r2SCAN predicts that ZrTi$_{2}$O$_{6}$ (P1) has a hull distance of 32 meV per atom, an energy of cohesion of 7.00 eV atom⁻¹ and a mass density of 4.79 g/cm3. Experiment gives ZrTi2O6 (srilankite, Pbcn) a density of 4.77 g/cm³. r2SCAN+U gives SrCuF$_{4}$ (Cmc2$_{1}$) a hull distance of 35 meV per atom and a mass density of 4.62 g/cm3. r2SCAN predicts that hexagonal KZn(CO3)F (P-6c2) has a hull distance of 0.0 meV per atom, an energy of cohesion of 4.77 eV atom⁻¹ and a mass density of 3.36 g/cm3. r2SCAN+U predicts that Na2Ni(SO4)2·4H2O (P21/c) has a hull distance of 0.0 meV per atom and a mass density of 2.53 g/cm3. As measured, Na2Ni(SO4)2·4H2O (P21/c) has a density of 2.43 g/cm³ (nickelblödite). r2SCAN+rVV10 gives XeNO3F (P21/c) a hull distance of 176 meV per atom, an energy of cohesion of 2.59 eV atom⁻¹, a mass density of 3.74 g/cm3 and a heat of formation with spin-orbit effects included of -0.228 eV atom⁻¹. r2SCAN gives Sr$_{2}$Ti$_{2}$SbAsOF$_{2}$ (I4mm) a hull distance of 0.0 meV per atom, an energy of cohesion of 5.11 eV atom⁻¹, a mass density of 5.14 g/cm3 and a heat of formation with spin-orbit effects included of -2.562 eV atom⁻¹. r2SCAN+rVV10 predicts that CsK$_{2}$TlI$_{4}$ (P2/m) has a hull distance of 30 meV per atom, an energy of cohesion of 2.80 eV atom⁻¹, a mass density of 4.16 g/cm3 and a heat of formation with spin-orbit effects included of -1.416 eV atom⁻¹. r2SCAN+rVV10 gives BaGaSb$_{3}$ (Cc) a hull distance of 114 meV per atom, an energy of cohesion of 3.24 eV atom⁻¹, a mass density of 5.60 g/cm3 and a heat of formation with spin-orbit effects included of -0.511 eV atom⁻¹. r2SCAN+rVV10 gives Ba8Bi5I (I-4) a hull distance of 0.0 meV per atom, an energy of cohesion of 3.63 eV atom⁻¹, a mass density of 6.31 g/cm3 and a heat of formation with spin-orbit effects included of -1.323 eV atom⁻¹. r2SCAN+rVV10 predicts that lead sulfide (PbS) (Cmcm) has a hull distance of 19 meV per atom, an energy of cohesion of 3.74 eV atom⁻¹, a mass density of 7.70 g/cm3 and a heat of formation with spin-orbit effects included of -0.543 eV atom⁻¹. Experiment gives PbS (Fm-3m) a cohesive energy of 570 kJ/mol (heats of formation) and a formation enthalpy of -0.5203 eV/atom (298 K). Experiment gives PbS (galena, Fm-3m) a density of 7.58 g/cm³. r2SCAN predicts that Ba$_{2}$SrWO$_{6}$ (Fm$\bar{3}$m) has a hull distance of 23 meV per atom, an energy of cohesion of 6.06 eV atom⁻¹, a mass density of 6.68 g/cm3 and a heat of formation with spin-orbit effects included of -2.966 eV atom⁻¹. r2SCAN+rVV10 gives RbUS$_{3}$ (Pm$\bar{3}$m) a hull distance of 0.0 meV per atom, an energy of cohesion of 4.85 eV atom⁻¹ and a mass density of 5.00 g/cm3. r2SCAN gives NaY$_{2}$IrO$_{6}$ (P2$_{1}$/c) a hull distance of 38 meV per atom, an energy of cohesion of 5.86 eV atom⁻¹, a mass density of 6.67 g/cm3 and a heat of formation with spin-orbit effects included of -2.532 eV atom⁻¹. r2SCAN+rVV10 gives CsTl2NbBr8 (P2/m) a hull distance of 73 meV per atom, an energy of cohesion of 3.14 eV atom⁻¹, a mass density of 5.01 g/cm3 and a heat of formation with spin-orbit effects included of -1.105 eV atom⁻¹. r2SCAN+rVV10 gives C$_{22}$H$_{28}$Cd$_{2}$Cl$_{2}$N$_{4}$O$_{6}$ (P$\bar{1}$) a hull distance of 135 meV per atom, an energy of cohesion of 4.68 eV atom⁻¹ and a mass density of 1.82 g/cm3. r2SCAN+rVV10 predicts that InSb2S4Cl (C2/m) has a hull distance of 0.0 meV per atom, an energy of cohesion of 3.35 eV atom⁻¹, a mass density of 4.45 g/cm3 and a heat of formation with spin-orbit effects included of -0.610 eV atom⁻¹.